DFT results

CaAgSeCl in R-3m; DFT (LDA); cell volume V (hexagonal axes, Z = 6): 542.3 Å³
tantalum carbide in I41md; DFT-r2SCAN; cell volume V (8 atoms): 91.68 Å³
Ti2Mo2CN3 in Imm2; MACE-MPA-0 (machine-learned potential); cell volume V (16 atoms): 160.8 Å³
Zr4Pt13Au3 in C2/m; DFT-r2SCAN; cell volume V: 1312 Å³; number of atoms in the cell: 80
Cs3Cd2Br2Cl5 in I4/mmm; r2SCAN+rVV10; cell volume V: 766.8 Å³; number of atoms in the cell: 24
GaGe2InTe5 in P3m1; DFT (LDA); cell volume V: 235.1 Å³; number of formula units Z: 1
MgZn2Se3 in Cc; r2SCAN+rVV10; cell volume V: 566.4 Å³; number of formula units Z: 4
ZnSiAs2 in Pna21; PET-MAD-S 1.6 (machine-learned potential); cell volume V (16 atoms): 344.8 Å³
HoCu4Al8 in I4/mmm; DFT-r2SCAN; cell volume V (26 atoms): 387.4 Å³
FeSnO3(OH) in Pmc21; r2SCAN+U; cell volume V: 151.6 Å³; number of atoms in the cell: 14
LiGd(CN2)2 in P21/m; DFT-r2SCAN; cell volume V: 186.7 Å³; number of atoms in the cell: 16; volume per atom: 11.67 Å³
LiPt7 in Fm-3m; DFT-PBE; cell volume V (32 atoms): 483.5 Å³